Computed values

r²SCAN gives Fe₇Co (Im-3m) a scattering efficiency of the strongest Raman line of 0 ×10⁻⁹ per cm per sr and a sum of the scattering efficiencies of all Raman lines of 0 ×10⁻⁹ per cm per sr.